Sc2(TeO3)3 (space group P63/m) by r²SCAN → m*_DOS (electrons) 3.6 m_0, CB effective density of states at 300 K 1.7e+20 cm^-3, energy difference between the first and second conduction bands 0.42 eV, hole mass 8.3 m_0, hole density-of-states effective mass 16 m_0, effective density of states at the valence band edge at 300 K 1.6e+21 cm^-3
Cs5AgBr4 (space group I4/mmm) by r2SCAN+rVV10 → m*_DOS (electrons) 1.3 m_0, CB effective density of states at 300 K 3.8e+19 cm^-3, energy difference between the first and second conduction bands 0.77 eV, hole mass 0.73 m_0, hole density-of-states effective mass 1.9 m_0, effective density of states at the valence band edge at 300 K 6.8e+19 cm^-3
CaNa2F4 (space group I4_1/amd, no. 141) by r²SCAN → m*_DOS (electrons) 0.57 m_0, CB effective density of states at 300 K 1.1e+19 cm^-3, energy difference between the first and second conduction bands 2.30 eV, hole mass 4.6 m_0, hole density-of-states effective mass 10 m_0, effective density of states at the valence band edge at 300 K 8.2e+20 cm^-3
CdNaRbTe2 (space group I-4m2, no. 119) by r2SCAN+rVV10 → m*_DOS (electrons) 0.19 m_0, CB effective density of states at 300 K 2.1e+18 cm^-3, energy difference between the first and second conduction bands 1.44 eV, hole mass 0.64 m_0, hole density-of-states effective mass 2.3 m_0, effective density of states at the valence band edge at 300 K 8.7e+19 cm^-3
CdCu2SiSe4 (space group I-42m, no. 121) by r²SCAN → m*_DOS (electrons) 0.11 m_0, CB effective density of states at 300 K 9.7e+17 cm^-3, energy difference between the first and second conduction bands 1.15 eV, hole mass 0.80 m_0, hole density-of-states effective mass 1.9 m_0, effective density of states at the valence band edge at 300 K 6.8e+19 cm^-3
UCrBa2O6 (space group Fm-3m, no. 225) by r2SCAN+U → m*_DOS (electrons) 9.2 m_0, CB effective density of states at 300 K 7e+20 cm^-3, energy distance to the next-lowest conduction band with the same spin orientation 0.17 eV, hole density-of-states effective mass 19 m_0, effective density of states at the valence band edge at 300 K 2.1e+21 cm^-3, splitting between the top valence band and the next same-spin band 0.16 eV
C6H6KNaO7 (space group P-1, no. 2) by r2SCAN+rVV10 → m*_DOS (electrons) 9.0 m_0, CB effective density of states at 300 K 6.8e+20 cm^-3, energy difference between the first and second conduction bands 0.07 eV, hole mass 3.3 m_0, hole density-of-states effective mass 10 m_0, effective density of states at the valence band edge at 300 K 8.4e+20 cm^-3
PbCa4S5 (space group C2/m, no. 12) by r²SCAN → m*_DOS (electrons) 0.78 m_0, CB effective density of states at 300 K 1.7e+19 cm^-3, energy difference between the first and second conduction bands 0.59 eV, hole mass 1.9 m_0, hole density-of-states effective mass 1.8 m_0, effective density of states at the valence band edge at 300 K 5.8e+19 cm^-3
K4P21I (space group Cmcm, no. 63) by r2SCAN+rVV10 → m*_DOS (electrons) 1.1 m_0, CB effective density of states at 300 K 2.8e+19 cm^-3, energy difference between the first and second conduction bands 0.31 eV, hole mass 1.7 m_0, hole density-of-states effective mass 2.1 m_0, effective density of states at the valence band edge at 300 K 7.5e+19 cm^-3
MnCaTeO6 (space group P-31c, no. 163) by r2SCAN+U → m*_DOS (electrons) 14 m_0, CB effective density of states at 300 K 1.3e+21 cm^-3, energy distance to the next-lowest conduction band with the same spin orientation 0.00 eV, hole mass 7.6 m_0, hole density-of-states effective mass 6.9 m_0, effective density of states at the valence band edge at 300 K 4.6e+20 cm^-3
CsNaB2F8 (space group R-3, no. 148) by r²SCAN → m*_DOS (electrons) 0.59 m_0, CB effective density of states at 300 K 1.1e+19 cm^-3, energy difference between the first and second conduction bands 1.93 eV, hole mass 24 m_0, hole density-of-states effective mass 28 m_0, effective density of states at the valence band edge at 300 K 3.7e+21 cm^-3
SrZrSiO5 (space group C2/c) by r²SCAN → m*_DOS (electrons) 1.4 m_0, CB effective density of states at 300 K 4.2e+19 cm^-3, energy difference between the first and second conduction bands 0.33 eV, hole mass 1.5 m_0, hole density-of-states effective mass 8.6 m_0, effective density of states at the valence band edge at 300 K 6.4e+20 cm^-3
Cs2ZnSiO4 (space group Cmc21) by r²SCAN → m*_DOS (electrons) 0.40 m_0, CB effective density of states at 300 K 6.4e+18 cm^-3, energy difference between the first and second conduction bands 1.79 eV, hole mass 9.4 m_0, hole density-of-states effective mass 7.0 m_0, effective density of states at the valence band edge at 300 K 4.6e+20 cm^-3
Fe3V2SbP6O24 (space group R3, no. 146) by r2SCAN+U → m*_DOS (electrons) 19 m_0, CB effective density of states at 300 K 2.1e+21 cm^-3, energy distance to the next-lowest conduction band with the same spin orientation 0.00 eV, exchange splitting between the conduction band minima of the two spin channels 0.09 eV, hole density-of-states effective mass 22 m_0, effective density of states at the valence band edge at 300 K 2.5e+21 cm^-3
C6H12Li2O12S2 (space group P-1) by r2SCAN+rVV10 → m*_DOS (electrons) 9.2 m_0, CB effective density of states at 300 K 7e+20 cm^-3, energy difference between the first and second conduction bands 1.06 eV, hole mass 11 m_0, hole density-of-states effective mass 14 m_0, effective density of states at the valence band edge at 300 K 1.3e+21 cm^-3
Na4KSbO5 (space group C2/m, no. 12) by r²SCAN → m*_DOS (electrons) 0.41 m_0, CB effective density of states at 300 K 6.5e+18 cm^-3, energy difference between the first and second conduction bands 2.43 eV, hole mass 4.6 m_0, hole density-of-states effective mass 8.3 m_0, effective density of states at the valence band edge at 300 K 6e+20 cm^-3
In2C3N6 (space group R-3c, no. 167) by r²SCAN → m*_DOS (electrons) 0.93 m_0, CB effective density of states at 300 K 2.3e+19 cm^-3, energy difference between the first and second conduction bands 1.15 eV, hole mass 2.9 m_0, hole density-of-states effective mass 7.2 m_0, effective density of states at the valence band edge at 300 K 4.8e+20 cm^-3
LaBaF5 (space group P4/mmm, no. 123) by r²SCAN → m*_DOS (electrons) 21 m_0, CB effective density of states at 300 K 2.4e+21 cm^-3, energy difference between the first and second conduction bands 0.08 eV, hole mass 11 m_0, hole density-of-states effective mass 10 m_0, effective density of states at the valence band edge at 300 K 8.5e+20 cm^-3
Np2BiTl3S6 (space group C2/m, no. 12) by r2SCAN+rVV10 → m*_DOS (electrons) 0.41 m_0, CB effective density of states at 300 K 6.7e+18 cm^-3, energy distance to the next-lowest conduction band with the same spin orientation 0.56 eV, hole mass 6.7 m_0, hole density-of-states effective mass 7.1 m_0, effective density of states at the valence band edge at 300 K 4.7e+20 cm^-3
BiAgGe2Se6 (space group C2/c, no. 15) by r2SCAN+rVV10 → m*_DOS (electrons) 0.66 m_0, CB effective density of states at 300 K 1.3e+19 cm^-3, energy difference between the first and second conduction bands 0.67 eV, hole mass 0.60 m_0, hole density-of-states effective mass 0.61 m_0, effective density of states at the valence band edge at 300 K 1.2e+19 cm^-3
C10H16ClN2S4Sb (space group P-1, no. 2) by r2SCAN+rVV10 → m*_DOS (electrons) 2.3 m_0, CB effective density of states at 300 K 8.7e+19 cm^-3, energy difference between the first and second conduction bands 0.24 eV, hole mass 17 m_0, hole density-of-states effective mass 12 m_0, effective density of states at the valence band edge at 300 K 1e+21 cm^-3
C13H19N3O2 (space group P21) by r2SCAN+rVV10 → m*_DOS (electrons) 13 m_0, CB effective density of states at 300 K 1.2e+21 cm^-3, energy difference between the first and second conduction bands 0.00 eV, hole mass 21 m_0, hole density-of-states effective mass 13 m_0, effective density of states at the valence band edge at 300 K 1.1e+21 cm^-3
Zr2ON2 (space group P1, no. 1) by r²SCAN → m*_DOS (electrons) 0.70 m_0, CB effective density of states at 300 K 1.5e+19 cm^-3, energy difference between the first and second conduction bands 0.66 eV, hole mass 4.0 m_0, hole density-of-states effective mass 6.0 m_0, effective density of states at the valence band edge at 300 K 3.7e+20 cm^-3
LuTlFr2F6 (space group Fm-3m, no. 225) by r²SCAN → m*_DOS (electrons) 2.4 m_0, CB effective density of states at 300 K 9.4e+19 cm^-3, energy difference between the first and second conduction bands 0.67 eV, hole mass 1.2 m_0, hole density-of-states effective mass 2.7 m_0, effective density of states at the valence band edge at 300 K 1.1e+20 cm^-3